Simulation summary

[revTPSS] Zr5Sb4 (No. 193): volume = 22 Å3/atom